DFT results

formula & symmetry & system & functional & elastic strain energy [meV atom⁻¹] & average in-plane stress (σ$_{xx}$ + σ$_{yy}$)/2 (tensile > 0) [GPa] \\
\hline
tetragonal Ba$_{2}$HfSe$_{4}$ & I4/mmm & +1.5% (001) biaxial strain & mBEEF & 4.172 & 1.464 \\